First-principles data

Ca2ZrTiGe2O10 (space group P-1) was studied in r2SCAN, where its density equals 4.31 g/cm³, its E<sub>hull</sub> (compound itself excluded from the hull) equals 5 meV per atom and its crystal binding energy relative to isolated atoms equals 6.09 eV/atom.

the strontium titanium fluoride SrTi<sub>2</sub>F<sub>10</sub> (space group C2/c) was studied in r2SCAN with spin–orbit coupling, where its electronic band gap at the r2SCAN+SOC level equals 4.46 eV.

a TiGa<sub>3</sub>(101)/NbSe<sub>2</sub>(0001) junction was studied in r2SCAN+rVV10, where its work per unit area to separate the interface into two free surfaces equals 1.36 J/m^2, its shortest interatomic distance across the interface equals 2.36 Å and its contact potential difference Φ(TiGa<sub>3</sub>) − Φ(NbSe<sub>2</sub>) equals -1.25 eV.

a film of Ga(010) on HfN(001) was studied in r2SCAN+rVV10, where its equilibrium interfacial distance d<sub>0</sub> equals 2.40 Å.

Within r2SCAN with HSE06 band edges, Be vacancy in HgBeSe2 (space group Pna21) (in the growth that favours it most) is found to have an energy of defect formation with the Fermi level at the gap centre of 0.76 eV.

Ca4PdAg (space group P4/mcc) was studied in r2SCAN, where its NN Ca–Pd separation equals 3.07 Å and its NN Ca–Ag separation equals 3.23 Å.

Within r2SCAN+U, alpha-MnMoO4-type VCrO<sub>4</sub> (at 600 K) is found to have a median heat-carrier MFP of 32 nm, a median heat-carrier speed of 3.7 km s⁻¹ and a median relaxation time of heat-carrying phonons of 7.0 ps.

LaTe<sub>2</sub>S in bilayer form was studied in r2SCAN+rVV10 (remark: this method failed a lab check: work of separation), where its energy per unit area required to separate the layers equals 0.383 J/m^2.

Within r2SCAN+U, the zirconium tungsten oxide ZrW<sub>4</sub>O<sub>12</sub> (space group I4/mmm) is found to have an electron effective mass of 0.49 m₀.

Within r2SCAN, the rubidium cobalt fluoride Rb<sub>2</sub>CoF<sub>4</sub> (space group I4/mmm) (spins alternating (101) planes) is found to have a net spin moment of 0.00 μB per atom.

Within r2SCAN+rVV10, La3Zn2Sn2 (space group Immm) is found to have a surface energy of the most stable facet and termination of 0.74 J/m^2 and a Φ (lowest-energy face, lowest-energy termination) of 2.42 eV.

Antimony-121 Mössbauer spectra of CaSb<sub>2</sub>F<sub>12</sub> (space group C2) was studied in r2SCAN+rVV10, where its Sb IS vs. InSb equals 9.82 mm/s, its eQV_zz(Sb) equals -2.35 mm/s, its V<sub>zz</sub> at the Sb nucleus equals 5.35 ×10²¹ V/m² and its asymmetry parameter of the electric field gradient at Sb equals 0.25.